Computed values

NbMoS4, 2D sheet, +4% biaxial strain in its plane by r2SCAN → work function 6.27 eV
Hf2Te3 [R-3], (2-1-16) surface by r2SCAN → work function 3.90 eV
ordered HfTe0.5Se0.5(11-21) surface [P-6m2] by r2SCAN → work function 3.68 eV
ordered Hg0.2Cd0.8O(110) surface [I4/m], terminated by half a layer of HgO over CdO by r2SCAN → work function 5.06 eV
Ti3Zn2O, film, in (001) orientation,, about 8 Å thick (on the ordered crystal's own axes) by PBEsol → work function 3.72 eV
TaPtCuZn(110) surface [F-43m], 17.4 Å film by AM05 → work function 4.48 eV
SmCu4Ag(100) surface [F-43m], terminated by half a layer of Cu over Sm by r2SCAN → work function 3.47 eV
Y3CuAl3Ge2(10-10) surface [P-62m], 18.1 Å film by LDA → work function 3.20 eV
NiNb4S8 [P63/mmc], (10-11) surface, ending in half a plane of S over Ni, 2 S, 2 S and 4 Nb by r2SCAN → work function 5.62 eV
rock-salt TiN [Fm-3m], (100) surface by r2SCAN → work function 2.74 eV; vs lab value: TiN (Fm-3m): work function 4.6 eV
Pr2Sm3Sn4(001) surface [P21/c] by r2SCAN → work function 3.13 eV
Y2In [P63/mmc], (10-12) surface by PBEsol → work function 3.54 eV